Computed values

## monoclinic La2Ti2O7, N substitutional on O, site 2a at 0.27 0.66 0.59
r2SCAN with HSE06 band edges results
zero-phonon line (ZPL) for electron capture at q = 0: 2.78 eV
Franck–Condon relaxation energy on electron trapping by the 0 charge state: 0.99 eV
average phonon energy for electron capture in charge state 0: 61 meV
lower bound to the Huang-Rhys S factor for electron capture at a centre in charge state 0: 16.2
classical barrier for nonradiative electron capture in the 0 charge state: 0.82 eV
vertical emission energy for radiative electron capture by the 0 state: 1.79 eV

## Ca4Nb2O9 in P21/c, N substitutional on O, site 4e at 0.48 0.21 0.22
r2SCAN with HSE06 band edges results
remark: further charges may be stable
zero-phonon line (ZPL) for electron capture at q = 0: 2.87 eV
Franck–Condon relaxation energy on electron trapping by the 0 charge state: 1.32 eV
average phonon energy for electron capture in charge state 0: 58 meV
lower bound to the Huang-Rhys S factor for electron capture at a centre in charge state 0: 22.8
classical barrier for nonradiative electron capture in the 0 charge state: 0.45 eV
vertical emission energy for radiative electron capture by the 0 state: 1.55 eV

## MgMoTeO6 in P21212, Tm substitutional on Te
r2SCAN+rVV10 with HSE06 band edges results
zero-phonon line (ZPL) for electron capture at q = 0: 2.55 eV
Franck–Condon relaxation energy on electron trapping by the 0 charge state: 1.28 eV
average phonon energy for electron capture in charge state 0: 42 meV
lower bound to the Huang-Rhys S factor for electron capture at a centre in charge state 0: 30.7
classical barrier for nonradiative electron capture in the 0 charge state: 0.31 eV
vertical emission energy for radiative electron capture by the 0 state: 1.27 eV

## Y6MoO12 in R-3, interstitial H atom
DD-RSH-CAM results
remark: further charges may be stable
zero-phonon energy for hole capture at a centre of charge 0: 3.46 eV
Franck–Condon relaxation energy on hole trapping by the 0 charge state: 1.16 eV
⟨ħω⟩ (h⁺ capture, initial q = 0): 76 meV
S (Huang–Rhys, lower bound) for h⁺ capture at q = 0: 15.3
classical activation barrier to radiationless hole capture at a centre of charge 0: 1.13 eV
luminescence peak if a centre of charge 0 captures a hole radiatively: 2.30 eV

## double perovskite Sr2NdTaO6, Li substitutional on Sr
r2SCAN with HSE06 band edges results
zero-phonon line (ZPL) for electron capture at q = 0: 4.22 eV
Franck–Condon relaxation energy on electron trapping by the 0 charge state: 1.32 eV
average phonon energy for electron capture in charge state 0: 51 meV
lower bound to the Huang-Rhys S factor for electron capture at a centre in charge state 0: 25.8
classical barrier for nonradiative electron capture in the 0 charge state: 1.58 eV
vertical emission energy for radiative electron capture by the 0 state: 2.90 eV

## rhombohedral BaTiO3, Cu substitutional on Ti
DD-RSH-CAM results
remark: further charges may be stable
zero-phonon line (ZPL) for electron capture at q = -1: 4.35 eV
Franck–Condon relaxation energy on electron trapping by the -1 charge state: 1.18 eV
average phonon energy for electron capture in charge state -1: 77 meV
lower bound to the Huang-Rhys S factor for electron capture at a centre in charge state -1: 15.3
classical barrier for nonradiative electron capture in the -1 charge state: 2.12 eV
vertical emission energy for radiative electron capture by the -1 state: 3.16 eV

## Zr2ON2 in P1, N self-interstitial
r2SCAN with HSE06 band edges results
remark: further charges may be stable
zero-phonon energy for hole capture at a centre of charge 0: 1.35 eV
Franck–Condon relaxation energy on hole trapping by the 0 charge state: 0.64 eV
⟨ħω⟩ (h⁺ capture, initial q = 0): 81 meV
S (Huang–Rhys, lower bound) for h⁺ capture at q = 0: 8.0
classical activation barrier to radiationless hole capture at a centre of charge 0: 0.19 eV
luminescence peak if a centre of charge 0 captures a hole radiatively: 0.71 eV

## Lu2Mo3O12 in Pbcn, Mg substitutional on Lu
r2SCAN with HSE06 band edges results
zero-phonon line (ZPL) for electron capture at q = 0: 4.00 eV
Franck–Condon relaxation energy on electron trapping by the 0 charge state: 0.96 eV
average phonon energy for electron capture in charge state 0: 77 meV
lower bound to the Huang-Rhys S factor for electron capture at a centre in charge state 0: 12.4
classical barrier for nonradiative electron capture in the 0 charge state: 2.40 eV
vertical emission energy for radiative electron capture by the 0 state: 3.04 eV

## Sr2Bi2O7 in Imma, Sr vacancy, site 4c at 0.25 0.25 0.25
r2SCAN with HSE06 band edges results
zero-phonon energy for hole capture at a centre of charge +1: 1.06 eV
Franck–Condon relaxation energy on hole trapping by the +1 charge state: 0.69 eV
⟨ħω⟩ (h⁺ capture, initial q = +1): 30 meV
classical activation barrier to radiationless hole capture at a centre of charge +1: 0.05 eV

## kesterite-type Cu2ZnGeS4, Sb substitutional on Ge
r2SCAN with HSE06 band edges results
zero-phonon line (ZPL) for electron capture at q = +1: 1.05 eV
Franck–Condon relaxation energy on electron trapping by the +1 charge state: 0.27 eV
average phonon energy for electron capture in charge state +1: 39 meV
lower bound to the Huang-Rhys S factor for electron capture at a centre in charge state +1: 6.9
classical barrier for nonradiative electron capture in the +1 charge state: 0.57 eV
vertical emission energy for radiative electron capture by the +1 state: 0.78 eV

## pseudowollastonite-type BaGeO3 in C2/c, interstitial Ge
r2SCAN with HSE06 band edges results
remark: further charges may be stable
zero-phonon energy for hole capture at a centre of charge +1: 3.89 eV
Franck–Condon relaxation energy on hole trapping by the +1 charge state: 1.77 eV
luminescence peak if a centre of charge +1 captures a hole radiatively: 2.12 eV
free-to-bound emission linewidth at room temperature (hole capture in charge state +1): 0.77 eV

## Ga4TiO8 in C2/m, Nb substitutional on Ti
r2SCAN with HSE06 band edges results
remark: further charges may be stable
zero-phonon energy for hole capture at a centre of charge 0: 3.39 eV
Franck–Condon relaxation energy on hole trapping by the 0 charge state: 0.89 eV
⟨ħω⟩ (h⁺ capture, initial q = 0): 72 meV
S (Huang–Rhys, lower bound) for h⁺ capture at q = 0: 12.4
classical activation barrier to radiationless hole capture at a centre of charge 0: 1.75 eV
luminescence peak if a centre of charge 0 captures a hole radiatively: 2.50 eV

## Sr2RhSbO6 in P21/c, Rh vacancy
r2SCAN with HSE06 band edges results
remark: further charges may be stable
zero-phonon line (ZPL) for electron capture at q = -2: 1.29 eV
Franck–Condon relaxation energy on electron trapping by the -2 charge state: 0.49 eV
average phonon energy for electron capture in charge state -2: 72 meV
lower bound to the Huang-Rhys S factor for electron capture at a centre in charge state -2: 6.8
classical barrier for nonradiative electron capture in the -2 charge state: 0.32 eV
vertical emission energy for radiative electron capture by the -2 state: 0.80 eV

## ordered Mg0.5Zn0.5O in Pmc21, Fe substitutional on Mg
r2SCAN with HSE06 band edges results
zero-phonon energy for hole capture at a centre of charge 0: 3.30 eV
Franck–Condon relaxation energy on hole trapping by the 0 charge state: 0.89 eV
⟨ħω⟩ (h⁺ capture, initial q = 0): 66 meV
S (Huang–Rhys, lower bound) for h⁺ capture at q = 0: 13.5
classical activation barrier to radiationless hole capture at a centre of charge 0: 1.65 eV
luminescence peak if a centre of charge 0 captures a hole radiatively: 2.42 eV

## Ba3NF3 in P21/m, Eu substitutional on Ba, site 2e at 0.08 0.25 0.37
r2SCAN with HSE06 band edges results
zero-phonon energy for hole capture at a centre of charge 0: 1.34 eV
classical activation barrier to radiationless hole capture at a centre of charge 0: 0.22 eV

## hexagonal YInO3 in P63cm, Mn substitutional on In
r2SCAN with HSE06 band edges results
remark: further charges may be stable
zero-phonon line (ZPL) for electron capture at q = +1: 2.19 eV

## β-Li3TaO4 in C2/c, Ti substitutional on Ta
r2SCAN with HSE06 band edges results
remark: further charges may be stable
zero-phonon line (ZPL) for electron capture at q = 0: 4.79 eV
Franck–Condon relaxation energy on electron trapping by the 0 charge state: 1.60 eV
average phonon energy for electron capture in charge state 0: 65 meV
lower bound to the Huang-Rhys S factor for electron capture at a centre in charge state 0: 24.5
classical barrier for nonradiative electron capture in the 0 charge state: 1.60 eV
vertical emission energy for radiative electron capture by the 0 state: 3.20 eV

## Li2TaNbO6 in R3, missing O atom, site 9b at 0.05 0.34 0.78
HSE06 results
remark: further charges may be stable
zero-phonon energy for hole capture at a centre of charge +1: 4.30 eV
Franck–Condon relaxation energy on hole trapping by the +1 charge state: 1.02 eV
⟨ħω⟩ (h⁺ capture, initial q = +1): 62 meV
S (Huang–Rhys, lower bound) for h⁺ capture at q = +1: 16.3
classical activation barrier to radiationless hole capture at a centre of charge +1: 2.64 eV
luminescence peak if a centre of charge +1 captures a hole radiatively: 3.28 eV

## RhSF in P3m1, antisite F on the S sublattice
r2SCAN+rVV10 with HSE06 band edges results
zero-phonon line (ZPL) for electron capture at q = +1: 1.06 eV
Franck–Condon relaxation energy on electron trapping by the +1 charge state: 0.25 eV
average phonon energy for electron capture in charge state +1: 41 meV
lower bound to the Huang-Rhys S factor for electron capture at a centre in charge state +1: 6.2
classical barrier for nonradiative electron capture in the +1 charge state: 0.64 eV
vertical emission energy for radiative electron capture by the +1 state: 0.80 eV

## LiNbO3-type MgTiO3 in R3c, Al on Mg's site
r2SCAN with HSE06 band edges results
remark: further charges may be stable
zero-phonon energy for hole capture at a centre of charge 0: 4.24 eV
Franck–Condon relaxation energy on hole trapping by the 0 charge state: 0.85 eV
⟨ħω⟩ (h⁺ capture, initial q = 0): 81 meV
S (Huang–Rhys, lower bound) for h⁺ capture at q = 0: 10.4
classical activation barrier to radiationless hole capture at a centre of charge 0: 3.39 eV
luminescence peak if a centre of charge 0 captures a hole radiatively: 3.39 eV

## Mg3TeO6 in R-3, C on O's site, site 18f at 0.03 0.2 0.4
r2SCAN with HSE06 band edges results
remark: further charges may be stable
zero-phonon line (ZPL) for electron capture at q = +2: 2.59 eV
classical barrier for nonradiative electron capture in the +2 charge state: 0.01 eV

## MoO3-II in P21/m, C substitutional on O, site 2e at 0.23 0.25 0.45
HSE06 results
zero-phonon line (ZPL) for electron capture at q = +4: 2.13 eV
Franck–Condon relaxation energy on electron trapping by the +4 charge state: 0.78 eV
vertical emission energy for radiative electron capture by the +4 state: 1.35 eV
300 K emission peak width (FWHM) for capture of a CBM electron by the +4 charge state: 0.55 eV